Calculated properties

| Crystal | Space group | System | Functional | Remark | Result |
|---|---|---|---|---|---|
| hexagonal NiTi3Zr3As2 | P-62m | - | r²SCAN | - | As-site V_zz -2.34 ×10²¹ V/m²; As-site field-gradient asymmetry parameter 0.00; As quadrupolar coupling constant C_Q (absolute value) 17.6 MHz; highest-frequency As NQR line 8.81 MHz |
| triclinic AlGa3Zn | P-1 | - | r²SCAN | - | Al quadrupolar coupling constant C_Q (absolute value) 6.22 MHz; highest-frequency Al NQR line 1.85 MHz |
| monoclinic Zr5N | C2/c | no spin | r²SCAN | - | calculated electronic band gap 0.00 eV |
| Ba8Rh3O | R-3m | - | r²SCAN+rVV10 | - | m(Rh) 0.03 μB |
| monoclinic Cd2CaCs2Te4 | C2/m | - | PBEsol+D3 | doubtful: it includes the strain energy of another functional's geometry | enthalpy of formation -1.04 eV/atom |
| tetragonal Ni4Co4Fe | I4/mmm | - | OFR2 | - | magnetic moment per atom 1.32 μB/atom |
| tetragonal MgCs2I4 | I4/mmm | (100) face, 14.5 Å film | HSE06 | - | mean NN distance 3.183 Å; slab thickness between the outermost nuclei 12.31 Å; shortest interatomic distance 2.826 Å |
| W2Ni5Pt5 | C2/m | - | r²SCAN | - | W-site V_zz 6.09 ×10²¹ V/m²; W-site field-gradient asymmetry parameter 0.77 |
| monoclinic AlGaBAs3 | Cm | - | HSE06 | - | enthalpy of formation -0.27 eV/atom |
| rhombohedral Zr4C2Te | R-3m | - | r²SCAN | - | ω_p 2.53 eV; square root of the mean-square Fermi velocity 3.58 ×10⁵ m/s; resistivity–mean free path product (ρλ) 30.2 ×10⁻¹⁶ Ω m²; minimum plasma energy ħω_p 1.26 eV; maximum plasma frequency 2.97 eV; ρλ along the most favorable axis 22.9 ×10⁻¹⁶ Ω m² |
| trigonal Ni3NbSe5 | P3m1 | - | r²SCAN+rVV10 | - | volume 17.6 A^3/atom |
| tetragonal Hg2CuPtPd2 | P4mm | - | r²SCAN | - | calculated density 15.01 g/cm^3; ΔE vs. competing phases 31 meV atom⁻¹; cohesive energy 3.30 eV/atom; DOS at E_F 0.29 per eV per atom |
| Rh2PtZn | I-4m2 | - | r²SCAN | - | position of the reflectivity dip 530 nm; minimum reflectance of the dip 64 % |
| orthorhombic NaSe (disodium diselenide) | Immm | - | r²SCAN | - | calculated electronic band gap 0.00 eV |
| trigonal Rh4Fe2Ti2LiGe3 | P-3m1 | double counting: fixed, bands: pbesol, kelvin: 600 | PBEsol+DMFT at 600 K with a fixed double counting, paramagnetic | - | PM-state E_gap (DMFT) 0.0 eV; DFT+DMFT mass enhancement factor 1.30; DMFT-calculated electronic heat capacity coefficient per f.u. 16.3 mJ/(mol K²); DMFT long-time local moment along one axis in the paramagnetic state, maximum over sites 0.32 μB; largest unscreened (instantaneous) local moment along one axis within DMFT 1.71 μB |
| monoclinic FeF4 (iron(IV) fluoride) | C2/c | - | r²SCAN+U | - | saturation magnetisation μ_0M_s 0.00 T; min(E_non-FM) − E_FM -17 meV per magnetic atom |
| monoclinic Ga6As3P2Sb | Cm | - | GGA-PBEsol | doubtful: the gap is so narrow that the bands may be crossed or inverted | calculated E_g (direct) 0.406 eV |
| tetragonal Sr3P2 (tristrontium diphosphide) | I-42d | - | r²SCAN+rVV10 | - | bandgap pressure coefficient α_P -51.5 meV/GPa; calculated V(dE_g/dV) 1.94 eV; bulk modulus of elasticity 37.6 GPa |
| LaInTe2 | Amm2 | - | HSE06 | - | high-frequency dielectric constant ε_∞ 18.4; RI 4.29; double refraction 1.325; below-gap reflectance 0.386; α_el 25.3 Å³ per formula unit |
| Sc8RhAu2 | C2/m | - | r²SCAN | - | net μ_spin (SOC) 0.97 μB per formula unit |
| Rb4O | I4/mmm | - | r²SCAN | - | spectral width of the transparent region above the lowest plasmon frequency 3.15 eV; width of the energy window where the principal components of Re ε differ in sign 0.00 eV; CIELAB chroma C*_ab 50; CIELAB L* 62; redness (a*) -6; b* 50 |
| orthorhombic Ga2CuY | Cmmm | - | r²SCAN | - | resistivity × MFP, worst axis 15.6 ×10⁻¹⁶ Ω m² |
| monoclinic CoBa2Si2O7 | - | - | r²SCAN+U | - | modulus of rigidity 33.4 GPa; elastic modulus 88.5 GPa; Poisson's coefficient ν 0.32; calculated density 4.64 g/cm^3; bulk modulus of elasticity 81.2 GPa; universal anisotropy 0.74 |
| Rh | Fm-3m | Sn migration by the vacancy mechanism, fcc, on Rh's site, paired with a vacancy of Rh | r²SCAN | - | 3D migration energy barrier E_m 2.04 eV; highest TS energy among impurity hops 0.89 eV; activation energy for diffusion 3.55 eV; energy required to form a vacancy 1.81 eV; vacancy–solute binding energy (positive values indicate attraction) 0.30 eV |